Simulation summary

## Co$_4$Al (space group C2/m)
GGA-PBEsol results
cell volume (Z = 2): 109.7 Å³
volume per atom: 10.97 Å³

## SrCaSn$_2$As$_2$ (space group P4mm)
r2SCAN+rVV10 results
unit cell volume: 169.6 Å³
number of atoms in the cell: 6
volume per atom: 28.26 Å³

## YbCo2 (space group Fd-3m)
r²SCAN results
volume of the conventional unit cell: 359.2 Å³
number of atoms in the cell: 24

## LaFe$_2$ (space group Fd$\bar{3}$m)
r²SCAN results
unit cell volume (Z = 8): 431.0 Å³
volume per atom: 17.96 Å³

## Zn$_6$S$_5$Se (space group P31m)
r²SCAN results
unit cell volume (12 atoms): 241.0 Å³

## Fe$_7$Al$_2$ (space group P$\bar{3}$m1)
EAM (force field) results
volume of the unit cell: 111.9 Å³
number of atoms in the cell: 9

## Co2PtNiAl2 (space group P-4m2)
GGA-PBEsol results
unit cell volume (6 atoms): 83.25 Å³
volume per atom: 13.88 Å³

## LaMg$_2$AgAu$_4$ (space group R$\bar{3}$m)
r²SCAN results
unit cell volume (hexagonal axes): 499.9 Å³
number of atoms in the cell: 24

## Co$_5$Al$_4$Si (space group P4/mmm)
GGA-PBEsol results
cell volume: 110.9 Å³
number of atoms in the cell: 10
volume per atom: 11.09 Å³

## Cs$_2$PbCl$_6$ (space group P$\bar{3}$m1)
r2SCAN+rVV10 results
unit cell volume: 275.7 Å³
number of atoms in the cell: 9
volume per atom: 30.63 Å³

## MgHfAuIn (space group P4mm)
r²SCAN results
cell volume (4 atoms): 80.20 Å³

## Sc₂SmNa₃Te₆ (space group No. 12)
r2SCAN+rVV10 results
unit cell volume (24 atoms): 712.1 Å³
volume per atom: 29.67 Å³

## Y$_2$Mn$_4$SnSi$_3$ (space group Amm2)
PET-OMat-S (machine-learned potential) results
volume of the unit cell: 337.3 Å³
number of formula units Z: 2
volume per atom: 16.86 Å³

## Mo2CuGa (space group Pmmm)
PET-MAD-S 1.6 (machine-learned potential) results
cell volume V (4 atoms): 56.97 Å³

## K$_3$V$_5$O$_{14}$ (space group P31m)
r2SCAN+rVV10 results
unit-cell volume: 315.5 Å³
number of atoms in the cell: 22
volume per atom: 14.34 Å³

## GdNiO$_2$ (space group C2/m)
HSE06 results
cell volume V (Z = 2): 128.9 Å³
volume per atom: 16.11 Å³

## AgCu2PdF8 (space group C2/m)
r2SCAN+U results
cell volume V: 310.1 Å³
number of atoms in the cell: 24

## CsAuS$_2$ (space group P4/mbm)
r2SCAN+rVV10 results
conventional cell volume (Z = 2): 228.4 Å³

## SnSeTe (space group Pnma)
MACE-MPA-0 (machine-learned potential) results
conventional cell volume (Z = 4): 416.3 Å³

## Li$_9$B$_6$As (space group P6$_3$/mcm)
r2SCAN+rVV10 results
cell volume (Z = 2): 393.6 Å³
volume per atom: 12.30 Å³

## KBiIn2I5Cl (space group P1)
HSE06 results
unit cell volume (Z = 1): 464.4 Å³
volume per atom: 46.44 Å³

## PtIrGe$_2$ (space group Pmc2$_1$)
GGA-PBEsol results
volume of the unit cell: 125.9 Å³
number of atoms in the cell: 8
volume per atom: 15.74 Å³

## BaSc$_2$Te$_4$ (space group P2/m)
r²SCAN results
conventional cell volume: 252.3 Å³
number of atoms in the cell: 7

## RbAuSe$_2$ (space group Pmmm)
HSEsol results
cell volume (Z = 1): 125.2 Å³

## Cu$_2$Co$_2$AsSb (space group P4mm)
SevenNet-l3i5 (machine-learned potential) results
conventional cell volume: 86.45 Å³
number of formula units Z: 1
volume per atom: 14.41 Å³

## Ba$_2$Y$_2$Te$_3$SeH$_2$ (space group Fmmm)
PET-OMAD-S (machine-learned potential) results
cell volume V (Z = 4): 1161 Å³

## Hf$_2$MoPd (space group P4/mmm)
rev-vdW-DF2 results
cell volume (Z = 1): 71.54 Å³
volume per atom: 17.88 Å³

## CoNiBe2 (space group Fm-3m)
r²SCAN results
unit-cell volume: 136.5 Å³
number of formula units Z: 4

## Co$_2$PtSi$_6$ (space group P$\bar{3}$m1)
PET-OMat-S (machine-learned potential) results
cell volume (Z = 1): 125.3 Å³
volume per atom: 13.92 Å³

## Cu$_2$InSeS$_2$ (space group Cc)
r²SCAN results
unit-cell volume: 498.5 Å³
number of formula units Z: 4

## Rh$_2$S$_3$ (space group Pbcn)
r2SCAN-L results
unit cell volume (20 atoms): 320.2 Å³
volume per atom: 16.01 Å³

## Tl$_2$GaCrCl$_6$ (space group P$\bar{1}$)
r2SCAN+U+rVV10 results
cell volume V: 258.0 Å³
number of formula units Z: 1
volume per atom: 25.80 Å³